DFT results

wurtzite MgTe (space group P63mc), N on Te's site, in the growth that favours it most | r2SCAN+rVV10 with HSE06 band edges | E_f(q = +3, E_F = E_VBM) 2.39 eV | E_f(q = +2, E_F = E_VBM) 2.57 eV | E_f(q = +1, E_F = E_VBM) 2.94 eV | E_f(q = 0, E_F = E_VBM) 2.44 eV | E_f(q = -1, E_F = E_VBM) 3.07 eV
tetragonal Cu2MgGeTe4 (space group I-42m), magnesium-on-germanium antisite defect (MgGe), in the growth limit that most favours this defect | r2SCAN+rVV10 with HSE06 band edges (remark: further charges may be stable) | E_f(q = 0, E_F = E_VBM) 1.70 eV | E_f(q = -1, E_F = E_VBM) 1.75 eV | E_f(q = -2, E_F = E_VBM) 2.09 eV
tetragonal ZnGa2GeN4 (space group I-42m), missing gallium atom (VGa), in equilibrium with the competing phases the host would decompose into | r2SCAN with HSE06 band edges | E_f(q = +3, E_F = E_VBM) 4.96 eV | E_f(q = +2, E_F = E_VBM) 5.37 eV | E_f(q = 0, E_F = E_VBM) 6.79 eV | E_f(q = -1, E_F = E_VBM) 8.34 eV | E_f(q = -2, E_F = E_VBM) 10.24 eV | E_f(q = -3, E_F = E_VBM) 12.65 eV
SrBe3O4 (space group P-62c), N on O's site, site 6g at 0.33 0 0, in the growth that favours it most | r2SCAN with HSE06 band edges | E_f(q = +2, E_F = E_VBM) -0.05 eV | E_f(q = +1, E_F = E_VBM) 0.99 eV | E_f(q = 0, E_F = E_VBM) 2.06 eV | E_f(q = -1, E_F = E_VBM) 4.79 eV
SrY2O4 (space group Cmcm), Cl on O's site, site 4c at 0 0.45 0.25, in the growth that favours it most | r2SCAN with HSE06 band edges | E_f(q = +1, E_F = E_VBM) -2.20 eV | E_f(q = 0, E_F = E_VBM) 2.47 eV
orthorhombic inverse perovskite Ca3SiO (space group Pnma), chlorine at the oxygen position (ClO), in the growth limit that most favours this defect | r2SCAN with HSE06 band edges (remark: further charges may be stable) | E_f(q = 0, E_F = E_VBM) 2.33 eV
orthorhombic PdS2 (space group Pbca), interstitial H, in the growth that favours it most | r2SCAN+rVV10 with HSE06 band edges | E_f(q = +1, E_F = E_VBM) 1.09 eV | E_f(q = -1, E_F = E_VBM) 1.94 eV | E_f(q = -2, E_F = E_VBM) 3.42 eV
LiNbO3-type MgTiO3 (space group R3c), interstitial Ti, in the growth that favours it most | r2SCAN with HSE06 band edges (remark: further charges may be stable) | E_f(q = +4, E_F = E_VBM) -12.41 eV | E_f(q = +3, E_F = E_VBM) -9.46 eV | E_f(q = +2, E_F = E_VBM) -5.89 eV
trigonal Sc2CF2 (space group P-3m1), oxygen at the fluorine position (OF), in the growth limit that most favours this defect | r2SCAN+rVV10 with HSE06 band edges (remark: further charges may be stable) | E_f(q = -1, E_F = E_VBM) 2.15 eV
orthorhombic In2Se3 (indium(III) selenide) (space group Imm2), fluorine at the selenium position (FSe), under growth conditions most conducive to the defect, on the 2a site at (0, 0, 0.28) | r2SCAN+rVV10 with HSE06 band edges | E_f(q = +1, E_F = E_VBM) 0.10 eV | E_f(q = -1, E_F = E_VBM) 2.28 eV
orthorhombic ScAsS3 (space group Pnma), magnesium at the scandium position (MgSc), in the growth limit that most favours this defect | r2SCAN+rVV10 with HSE06 band edges | E_f(q = +1, E_F = E_VBM) 0.66 eV | E_f(q = -1, E_F = E_VBM) 1.52 eV
GeSSe (space group P2$_{1}$/c), Dy replacing Ge, at the allowed chemical potentials that minimize its formation energy | r2SCAN+rVV10 with HSE06 band edges | E_f(q = +3, E_F = E_VBM) 1.54 eV | E_f(q = +1, E_F = E_VBM) 1.56 eV | E_f(q = 0, E_F = E_VBM) 2.41 eV | E_f(q = -1, E_F = E_VBM) 3.30 eV
hexagonal yttrium oxysulfide, chromium at the yttrium position (CrY), in the growth limit that most favours this defect | r2SCAN with HSE06 band edges | E_f(q = +3, E_F = E_VBM) 1.28 eV | E_f(q = +1, E_F = E_VBM) 0.61 eV | E_f(q = 0, E_F = E_VBM) 2.10 eV | E_f(q = -1, E_F = E_VBM) 4.07 eV | E_f(q = -2, E_F = E_VBM) 8.06 eV
rhombohedral AuOF (space group R-3), nitrogen at the oxygen position (NO), in equilibrium with the competing phases the host would decompose into | r2SCAN with HSE06 band edges | E_f(q = 0, E_F = E_VBM) 3.18 eV | E_f(q = -1, E_F = E_VBM) 5.75 eV
CaC2-type barium peroxide, chlorine at the oxygen position (ClO), in equilibrium with the competing phases the host would decompose into | r2SCAN with HSE06 band edges | E_f(q = +1, E_F = E_VBM) 1.48 eV | E_f(q = -1, E_F = E_VBM) 5.10 eV
orthorhombic KCuZrS3 (space group Cmcm), copper-on-potassium antisite defect (CuK), in the growth limit that most favours this defect | r2SCAN with HSE06 band edges | E_f(q = 0, E_F = E_VBM) 0.45 eV